According to r2SCAN meta-GGA, hexagonal Pt3Ga2 [#194] has a 450 nm reflectance of 56 %, a 550 nm reflectance of 53 %, a 633 nm reflectance of 53 % and a 650 nm reflectance of 52 %.
According to r2SCAN meta-GGA, trigonal NiScIO6 [#163] has a me* in the ab plane of 2.4 m0 and an electron m* (∥ c) of 1.9 m0.
According to r2SCAN meta-GGA, hexagonal Ba3Sr3AuIn2 [#189] has a principal EFG component Vzz at the Ba site of 9.78 ×10²¹ V/m², an asymmetry parameter of the electric field gradient at Ba of 0.66, a magnitude of CQ(Ba) of 55.8 MHz, a highest Ba NQR frequency of 29.9 MHz, a principal EFG component Vzz at the In site of 17.7 ×10²¹ V/m² and an asymmetry parameter of the electric field gradient at In of 0.00.
At the r2SCAN meta-GGA level, triclinic SrBi6O4(PO4)4 [#2] shows a density of states effective mass for electrons of 3.5 m0, a Nc at 300 K of 1.7e+20 cm⁻³, a CB1–CB2 separation of 0.34 eV, a hole effective mass mh* of 5.2 m0, a m*_DOS,h of 7.6 m0 and an effective density of states in the valence band at 300 K of 5.2e+20 cm⁻³.